First-principles data

crystal, symmetry, functional, "computed bandgap with any SOC correction, minus the depth of the hole polaron level [eV]"
trigonal Cl₆InNa₃, -, "derived from HSE06, and from the study of self-trapping (r2SCAN, with the carrier's self-interaction removed), with any spin-orbit correction", 2.15
K₄S₂Se₂Si, P2₁2₁2, "derived from HSE06, and from the study of self-trapping (r2SCAN+rVV10, with the carrier's self-interaction removed), with any spin-orbit correction", 2.21